Calculated properties

Ce<sub>5</sub>C<sub>2</sub>Br<sub>9</sub> [No. 62] by r2SCAN+U -> effective valence band density of states (300 K) 2.2e+20 cm⁻³, VB1–VB2 splitting in the spin channel of the VBM 0.00 eV, energy spacing ΔE between the α- and β-spin valence-band tops 0.01 eV
ZnVAs2O7 [P21/c] by r2SCAN+U -> effective valence band density of states (300 K) 6.2e+20 cm⁻³, VB1–VB2 splitting in the spin channel of the VBM 0.00 eV, energy spacing ΔE between the α- and β-spin valence-band tops 0.63 eV
MnMg<sub>30</sub>CaO<sub>32</sub> [No. 123] by r2SCAN+U -> effective valence band density of states (300 K) 1.7e+20 cm⁻³, VB1–VB2 splitting in the spin channel of the VBM 0.62 eV, energy spacing ΔE between the α- and β-spin valence-band tops 2.50 eV
NpPa<sub>3</sub>K<sub>4</sub>N<sub>8</sub> [No. 166] by r2SCAN -> effective valence band density of states (300 K) 1.4e+20 cm⁻³, VB1–VB2 splitting in the spin channel of the VBM 0.23 eV, energy spacing ΔE between the α- and β-spin valence-band tops 0.80 eV
VInBaF<sub>6</sub> [No. 156] by r2SCAN+U -> effective valence band density of states (300 K) 6e+20 cm⁻³, VB1–VB2 splitting in the spin channel of the VBM 0.02 eV, energy spacing ΔE between the α- and β-spin valence-band tops 0.35 eV
KLiIrCl6 [P-31c] by r2SCAN+rVV10 -> effective valence band density of states (300 K) 2.7e+20 cm⁻³, VB1–VB2 splitting in the spin channel of the VBM 0.00 eV, energy spacing ΔE between the α- and β-spin valence-band tops 0.18 eV
V<sub>5</sub>La<sub>4</sub>Si<sub>4</sub>O<sub>22</sub> [No. 2] by r2SCAN+U -> effective valence band density of states (300 K) 2e+20 cm⁻³, VB1–VB2 splitting in the spin channel of the VBM 0.01 eV, energy spacing ΔE between the α- and β-spin valence-band tops 2.31 eV
Fe<sub>3</sub>Co<sub>2</sub>P<sub>6</sub>TeO<sub>24</sub> [No. 1] by r2SCAN+U -> effective valence band density of states (300 K) 3.1e+20 cm⁻³, VB1–VB2 splitting in the spin channel of the VBM 0.67 eV, energy spacing ΔE between the α- and β-spin valence-band tops 0.73 eV
CaPaCl6 [C2/m] by r2SCAN+rVV10 -> effective valence band density of states (300 K) 2.5e+21 cm⁻³, VB1–VB2 splitting in the spin channel of the VBM 2.90 eV, energy spacing ΔE between the α- and β-spin valence-band tops 2.93 eV
Cs3CuCl5 [Ibam] by r2SCAN+rVV10 -> effective valence band density of states (300 K) 1.8e+20 cm⁻³, VB1–VB2 splitting in the spin channel of the VBM 0.00 eV, energy spacing ΔE between the α- and β-spin valence-band tops 0.15 eV
PaInTl<sub>2</sub>Cl<sub>8</sub> [No. 10] by r2SCAN+rVV10 -> effective valence band density of states (300 K) 1e+20 cm⁻³, ΔE(VB1–VB2) 0.40 eV
VPbRbBr<sub>6</sub> [No. 5] by r2SCAN+U+rVV10 -> effective valence band density of states (300 K) 1e+20 cm⁻³, VB1–VB2 splitting in the spin channel of the VBM 0.37 eV, energy spacing ΔE between the α- and β-spin valence-band tops 0.39 eV